Simulation summary

At the r²SCAN level, CaNi2Sb2 (I4/mmm) (on the lattice of SrNi2Sb2) shows a density of states within about 0.2 eV of the Fermi energy of 0.480 states/eV per atom. At the r2SCAN+U level, CoZnCa3O6 (C2/c) shows a bulk-to-shear modulus ratio of 1.99, a longitudinal wave velocity of 7.15 km s⁻¹, a speed of sound (transverse waves) of 3.93 km s⁻¹, a mean sound velocity vm of 4.38 km s⁻¹, a characteristic Debye temperature Θ of 580 K and a lower limit of lattice thermal conductivity of 1.7 W/mK. At the PET-MAD-S 1.6 (machine-learned potential) level, KLaSnF6 (P3) shows a frequency of the lowest Γ-point optical mode (negative values denote imaginary frequencies) of 54.61 cm⁻¹. At the r²SCAN level, the (0001) face of potassium tetratungstate (P-3) shows a surface IP of 7.06 eV.